We ran r²SCAN+rVV10 on CsSrBi in P4/nmm, #129 and found that its density of states effective mass for electrons is 0.20 m₀, its effective density of states in the conduction band at 300 K is 2.2e+18 cm⁻³, its splitting between the lowest and second-lowest conduction bands is 0.61 eV, its mh* is 1.6 m₀, its hole DOS effective mass is 3.2 m₀ and its VB effective density of states at 300 K is 1.5e+20 cm⁻³. We ran r2SCAN meta-GGA on LaMgAl4 in P6/mmm, #191 and found that its average energy of a set of vacancies is 1.52 eV. When p-type carriers in Cu2BeSnTe4 in I-4, #82 is calculated with r²SCAN with spin–orbit coupling (remark: The undoped crystal's own electrons and holes change the coefficient by 10 μV/K or more up to 10¹⁸ per cm³ at 300 K, up to 10¹⁹ at 600 K and up to 10²⁰ at 900 K, and the second set's often at heavier doping and lower temperature too. Those values, of which some even have their sign reversed, hang on the gap, and on giving electrons and holes the same relaxation time. r2SCAN usually makes a gap too narrow. HSE06 gives these bands a gap of 0.57 eV), the thermoelectric power at 600 K and a carrier density of 1e+18 cm⁻³ is -39 μV/K, the thermoelectric power at 600 K and a carrier density of 1e+19 cm⁻³ is 79 μV/K, the thermoelectric power at 600 K and a carrier density of 1e+20 cm⁻³ is 164 μV/K and the thermoelectric power at 600 K and a carrier density of 1e+21 cm⁻³ is 68 μV/K. When VCrP in P-62m, #189 is calculated with r2SCAN meta-GGA, the plasma frequency ωp is 2.39 eV, the square root of the mean-square Fermi velocity is 1.88 ×10⁵ m/s, the resistivity–mean free path product (ρλ) is 17.9 ×10⁻¹⁶ Ω m², the smallest principal plasma frequency is 1.43 eV, the plasma frequency along the direction where it is highest is 3.61 eV and the ρ0λ along the best axis is 8.32 ×10⁻¹⁶ Ω m². When HgNiO2 in P63/mmc is calculated with r²SCAN+U, the net spin moment is 0.0 μB/atom. When AgMg2AlTe4 in I-42m is calculated with HSE06 hybrid DFT, the calculated direct band gap is 2.68 eV. We ran r2SCAN meta-GGA on Ba4MgSi2N6 in Fddd, #70 and found that its Pugh ratio (K/G) is 2.59, its longitudinal wave speed cL is 4.86 km/s, its vt is 2.45 km/s, its mean sound velocity vm is 2.75 km/s, its Debye characteristic temperature is 315 K and its κ_min is 0.80 W/(m K). We ran r2SCAN meta-GGA on TiO2-Nb2O5-La2O3 glass (molar ratio 83:14:2.9) (remark: a learned potential made the glass) and found that its ε(0) is 30.550. We ran r2SCAN meta-GGA on Ra2LuO3Cl in P4/nmm and found that its electron effective mass m* is 0.67 m₀. When CsTcF5 in Pmc21, #26 is calculated with HSE06 hybrid DFT, the calculated direct band gap is 4.23 eV. When Na8TiAs4 in Fd-3m, #227 is calculated with r2SCAN meta-GGA, the elastic stiffness constant C11 is 42.9 GPa, the elastic stiffness constant C12 is 19.7 GPa and the elastic stiffness constant C44 is 18.8 GPa. We ran r²SCAN+U on Rb2InNpCl6 in P21/c, #14 and found that its saturation magnetisation μ_0M_s is 0.13 T.